Calculated properties

SrRhGa3 [I4mm, No. 107] / DFT-HSE06 / unit cell volume 204.3 Å³ / number of formula units Z 2
BaHgZnF6 [P312, No. 149] / DFT-r2SCAN / unit cell volume 155.6 Å³ / number of formula units Z 1 / volume per atom 17.29 Å³
Fe2Pt3Mn [C2/m, No. 12] / DFT-PBEsol (remark: not the ground state) / unit cell volume 163.5 Å³ / number of atoms in the cell 12
Tl2Hg3Se4 [C2/c] / DFT-PBEsol / unit cell volume (36 atoms) 976.3 Å³ / volume per atom 27.12 Å³
Fe2O3 [C2/m, No. 12] / r²SCAN+U / unit cell volume (Z = 4) 238.0 Å³
AlHfN2F [P-6m2] / DFT-PBE / unit cell volume 58.95 Å³ / number of atoms in the cell 5
Cd2HgZnSe4 [I-4] / sX-LDA / unit cell volume 425.8 Å³ / number of formula units Z 2
GeCSi3 [Cm, No. 8] / SevenNet-0 (machine-learned potential) / unit cell volume 326.7 Å³ / number of formula units Z 4